| crystal | space group | system | functional | remark | theoretical band gap [eV] | experiment |
|---|---|---|---|---|---|---|
| GaYSr | I4/mmm | - | HSE06 | - | 0.00 | - |
| BiFrBr6 | R-3 | +2.25% (11-20) biaxial strain | HSE06 | - | 1.21 | - |
| SnAlZr2 | P2_1/m | - | r2SCAN | - | 0.00 | - |
| SrTeSe2 | Cmc2_1 | - | HSE06 | - | 0.91 | - |
| Sc2HfZr3Zn6 | I4mm | +2% biaxial strain in the (001) plane, other dimensions held | HSE06 | - | 0.00 | - |
| RbLiHfS3 | Cmcm | - | HSE06 | - | 2.51 | - |
| PmRbTe2 | R-3m | - | HSE06 | 4f levels left out | 1.90 | - |
| tungsten trioxide | Pbcm | - | GW (G₀W₀@r²SCAN) | - | 2.99 | WO3 (phase not stated): band gap 2.7 eV (indirect, approximate) |
| HfHgCl6 | R-3 | +4.5% uniaxial deformation along [0001] | HISS | - | 3.91 | - |
| Cu4Ag5 | P31m | - | r2SCAN | - | 0.00 | - |
| (11-20) PtRbCsC2 surface | P3m1 | 11.0 Å thick | rev-vdW-DF2 | - | 0.52 | - |
| C5H12Cl2N2Pd | P2_12_12_1 | at 1.5 GPa | B3LYP | - | 4.05 | - |
| Cr7YCa7SiO32 | I222 | - | r²SCAN+U | - | 0.50 | - |
| Cd5OTe4 | I-4m2 | -3.6% uniaxial deformation along [001], cell otherwise fixed | PBEsol | - | 0.52 | - |
| Hg2Zn4Se4TeS | Cm | - | LDA | - | 0.00 | - |
| RuZr4 | R-3m | - | HSE06 | - | 0.00 | - |
| La3Ni4Si2 | C2/m | (010) surface, 4.0 Å film | r2SCAN | - | 0.00 | - |
| IrUGe2 | Immm | - | r2SCAN | - | 0.00 | - |
| SnRh4Y2Mg2Si3 | P1 | - | HSE06 | - | 0.00 | - |
| TiPdTe4 | P2/m | - | HSE06 | - | 0.00 | - |
| (GaxB1−x)2Se3 (x = 0.75) | Cc | randomly substituted solid solution | HSE06 | - | 2.16 | - |
| GeSiO4 | I4_1md | - | GW (G₀W₀@PBE) | - | 5.69 | - |
| TaNbAs2 | Imm2 | +2.4% biaxial strain in the (001) plane | PBEsol | - | 0.00 | - |
| MoRu | P4/nmm | - | HSE06 | - | 0.00 | Mo0.5Ru0.5 (alloy): band gap 0 eV (a metal, no gap) |